CdGa$_4$Te$_8$ (P-42m); r2SCAN; energy of formation -0.33 eV per atom
tetragonal barium tungsten oxide; PBEsol; energy of formation -2.70 eV per atom [measured: formation enthalpy = -1703 kJ/mol (298 K)]
AgTiF$_6$ (C2); r2SCAN+U; energy of formation -2.69 eV per atom
CsKAu (Cmcm); r2SCAN; energy of formation -0.23 eV per atom
KBaNb2O6 (P4/mmm); r2SCAN; energy of formation -2.98 eV per atom
ScAlCO (P3m1); r2SCAN+rVV10; energy of formation -1.95 eV per atom
Zr$_{10}$CuAuSn$_6$ (P-31m); r2SCAN+rVV10+SOC; energy of formation -0.67 eV per atom
nordenskiöldine (CaSn(BO$_3$)$_2$); r2SCAN; energy of formation -2.63 eV per atom